compound  space group  functional  remark  result
AlMgS4  P-1  DFT (r2SCAN)  -  net magnetisation per formula unit 0.00 μB
MgNaH3  Pnma  DFT (PBE)  -  magnetic moment per formula unit 0.00 μB
cubic Yb4As3  -  DFT (r2SCAN)  -  magnetic moment per formula unit 0.98 μB
Au3PtSi  Cm  DFT (r2SCAN)  -  total spin moment 0.00 μB/formula unit
UCu3O4  I4/mmm  DFT (PBEsol)  another spin order may be lower  net magnetic moment 1.00 μB/formula unit
Li3B8N9  Cm  r2SCAN+rVV10  -  total spin moment per formula unit 0.00 μB
CaAl2O7B2  R32  r2SCAN+rVV10  -  magnetic moment per formula unit 0.00 μB
WSrRa2O6  I4/m  DFT (r2SCAN)  -  magnetic moment 0.00 μB per formula unit
SrCl2O4  Amm2  DFT (r2SCAN)  -  total magnetic moment 0.00 μB/formula unit
AgCoLa2N  P4/mmm  DFT (r2SCAN)  -  net moment per formula unit 0.00 μB
Zn2Sr2BaGe2  R-3m  r2SCAN+rVV10  -  magnetic moment per formula unit 0.25 μB
Ni3LiNa2O6  P-1  DFT (PBE)  other calculations of this phase find no net moment  net moment 3.0 μB/formula unit